First-principles data

r2SCAN+rVV10 gives C11H10O5 (P21) a volume of 8.8 Å³ per atom.

r2SCAN+rVV10 predicts that monoclinic LaRb3Sb2Te6 (C2/m, monoclinic) has a volume of 38.2 Å³ per atom.

r2SCAN predicts that ε1-Cu3Ge (Pmmn) (+3% biaxial strain in the (010) plane) has a volume of 12.7 Å³ per atom.

MACE-MPA-0 (machine-learned potential) predicts that rhombohedral Ga2InN7Sc4 (R-3m, rhombohedral) (external pressure of 4.5 GPa) has a volume of 11.0 Å³ per atom.